DFT results

We ran r2SCAN meta-GGA on Ni8N in Pmma and found that its ΔEf is 0.1 eV/atom.
When monoclinic Ag2Ni(BO3)2 in C2/m is calculated with r²SCAN+U, the ΔEf is -1.4 eV/atom.